First-principles data

the thorium iridium germanide ThIr2Ge2 (space group P4/nmm) was studied in r2SCAN, where its magnetic moment equals 0.00 μB/formula unit.
Within r²SCAN+rVV10, Sr4SnTeSe (space group I212121) is found to have a magnetic moment of 0.00 μB per formula unit.
Lu5Cu3O12 (space group I213) was studied in r²SCAN+U, where its total spin moment per formula unit equals 0.00 μB.
Within r2SCAN, Ba2LaIn4B4N4 (space group P3m1) (remark: the magnetic order is undecided) is found to have a total magnetic moment of 0.97 μB/formula unit.
Within r²SCAN+rVV10, intermetallic RbTi2W5Bi (space group P4/nmm) is found to have a magnetic moment of 0.00 μB per formula unit.
Within r²SCAN+rVV10, CsInSe2 (space group C2/c) is found to have a total spin moment of 0.00 μB per formula unit.
Within HISS, triclinic CuWO4 (remark: not the ground state) is found to have a total magnetic moment of 1.00 μB per formula unit.
cubic Ag2O was studied in r²SCAN+U, where its net magnetic moment equals 0.00 μB/formula unit.
the rubidium lutetium fluoride RbLu2F7 (space group C2/m) was studied in r²SCAN+rVV10, where its total magnetization per formula unit equals 0.00 μB.
the uranium gold silicide UAu2Si2 (space group P4/nmm) was studied in PBEsol (remark: not the ground state), where its total magnetic moment equals 2.60 μB/formula unit.
Within r²SCAN+rVV10, the yttrium osmium iodide YOsI (space group P-3m1) is found to have a net magnetic moment of 0.00 μB/formula unit.
the terbium chromium telluride Tb3Cr3Te4 (space group P4mm) was studied in r2SCAN (remark: 4f moments left out; the magnetic order is undecided), where its net magnetic moment equals 4.15 μB/formula unit.
BaGa (space group R-3m) was studied in r²SCAN+rVV10, where its total spin moment equals 0.00 μB per formula unit.
the chromium manganese silicide CrMn2Si6 (space group C222) was studied in PBE (remark: other calculations of this phase find no net moment), where its total spin moment per formula unit equals 2.00 μB.
Within r2SCAN, the lithium mercury nitride Li3HgN (space group Pm-3m) is found to have a magnetic moment per formula unit of 0.00 μB.
Within PBE+U, YMn3Fe4O12 (space group Immm) (remark: another spin order may be lower) is found to have a magnetic moment of 4.0 μB per formula unit.